Task: estimate the HSE06 + spin-orbit coupling result for p-type transport in LaBi3S6 in P21/m.
Answer: highest power factor over relaxation time (300 K) 11 ×10¹⁰ W/(m K² s), highest power factor over relaxation time (600 K) 19 ×10¹⁰ W/(m K² s) and highest power factor over relaxation time (900 K) 23 ×10¹⁰ W/(m K² s)

Q: What does HSE06 + spin-orbit coupling give for the GaSb/HgxCd1−xSe (x = 0.3125) interface (substrate: GaSb(110))?
A: The hole barrier from the first layer into the second is 1.133 eV, the theoretical first layer's gap is 0.593 eV and the theoretical second layer's gap is 0.807 eV.

Q: What does r2SCAN give for Ta5Tc4Os in P4/mmm?
A: The absorption of a small sphere in water (400 to 700 nm) is 6.7 μm²/μm³ and the absorption of a small sphere in water (700 to 1350 nm) is 3.1 μm²/μm³.

Task: estimate the r²SCAN+rVV10 with HSE06 band edges result for the Cu2ZnGeS4 (001) (I-42m)/4H SiC (11-20) interface.
Answer: valence offset (film less substrate) 0.21 eV and conduction offset (film less substrate) -1.27 eV

Q: What does r2SCAN give for InO in I4/mmm?
A: The mean on site force constant (In) is 202 N/m and the mean on site force constant (O) is 171 N/m.

Task: estimate the r²SCAN+U result for SrAcMo2O8 in I-4m2.
Answer: electron density of states mass 6.0 m_e, effective density of conduction states at 300 K 3.7e+20 per cm³, distance to the next conduction band of its spin 0.02 eV, hole mass 8.7 m_e, hole density of states mass 6.6 m_e and effective density of valence states at 300 K 4.3e+20 per cm³

Q: What does r²SCAN+U give for the Nd2Co(SO4)2(TeO3)2(010) surface in P-1 (O termination above O and O) (remark: 4f levels left out)?
A: The tensile surface stress averaged over directions is 0.3 N/m.

Task: estimate the HSE06 result for Pb2MnO3 in Immm (remark: not the ground state).
Answer: lowest optical phonon at the zone centre (negative if imaginary) -116.9 cm⁻¹

Q: What does r2SCAN give for Cu6InO8 in Fm-3m?
A: The reflectance (450 nm) is 26 %, the reflectance (550 nm) is 21 %, the reflectance (633 nm) is 16 % and the reflectance (650 nm) is 19 %.

When Cu2CdSiS4 (Pmn21) is measured, the band gap is 2.45 eV (wurtz-stannite, 300 K, indirect).
Task: estimate the DD-RSH-CAM result for wurtz-stannite Cu2CdSiS4.
Answer: theoretical widest gap near the Fermi level 2.960 eV and theoretical gap between filled and empty levels 2.960 eV

Q: What does r²SCAN+rVV10 give for amorphous In50Al27Sn23 oxide (remark: a learned potential made the glass)?
A: The density is 5.99 g/cm³.

Q: What does HSE06 + spin-orbit coupling give for the AlxGa1−xN (x = 0.4375)/InxAl1−xN (x = 0.125) interface (substrate: GaN(0001)) (remark: this method failed a lab check: barrier for holes)?
A: The hole barrier from the first layer into the second is 0.200 eV.